First-principles data

Li4SrP2 (space group R-3m); DFT-r2SCAN; net magnetic moment: 0.00 μB per formula unit
B2 TiCo (space group Pm-3m); DFT-PBEsol; magnetic moment: 0.79 μB per formula unit
cubic strontium ferrate(IV); DFT-r2SCAN; magnetic moment per formula unit: 4.0 μB
Fe9Co2Mn (space group No. 123); TASK (remark: another spin order may be lower); magnetic moment per formula unit: 32.52 μB
CrWMoO6 (space group No. 149); DFT-r2SCAN; magnetic moment: 0.00 μB/formula unit
FeMnPdNi (space group No. 47); DFT-PBE (remark: another spin order may be lower); magnetic moment: 7.42 μB per formula unit
LiCuI2 (space group I-42d); DFT-r2SCAN; net moment m per formula unit: 0.00 μB
Fe2PtNi (space group No. 47); DFT (LDA); total spin moment per formula unit: 6.31 μB
FeZn (space group No. 123); DFT-r2SCAN; magnetic moment per formula unit: 2.5 μB
GaVO2 (space group No. 12); r²SCAN+U; net moment per formula unit: 0.00 μB
Ni2Bi3Sb (space group No. 4); DFT-PBE; net magnetic moment: 0.00 μB per formula unit
Rb2SiP2 (space group No. 72); LAK; total spin moment per formula unit: 0.00 μB
LuCo2Ni (space group No. 123); mTASK (remark: another spin order may be lower); net magnetic moment: 2.63 μB/formula unit
InWO2 (space group No. 166); DFT-r2SCAN; total spin moment: 0.00 μB/formula unit
cubic SrVO3; r²SCAN+U; total spin moment: 1.0 μB/formula unit
MnCo10Ni (space group No. 25); DFT-HSE06 (remark: another spin order may be lower); net magnetic moment: 24.48 μB/formula unit
ZrMoO5 (space group P-1); r²SCAN+rVV10; magnetic moment per formula unit: 0.00 μB
AgPdTe4 (space group No. 164); rev-vdW-DF2; total spin moment: 0.00 μB/formula unit
iron platinum (space group No. 166); DFT-r2SCAN; net magnetic moment: 3.39 μB/formula unit
Cs12BiHg12Sb11Se36 (space group No. 8); HSEsol; net moment m per formula unit: 0.00 μB
CoZn5O6 (space group P3m1); HSEsol (remark: another spin order may be lower); net moment per formula unit: 3.0 μB
Ca2NiAg (space group No. 63); DFT-r2SCAN; total magnetization: 0.00 μB per formula unit
La5Cu2Ge (space group No. 140); DFT-r2SCAN; total magnetic moment per formula unit: 0.73 μB
CaAl2As2 (space group No. 166); r²SCAN+rVV10; net moment: 0.00 μB/formula unit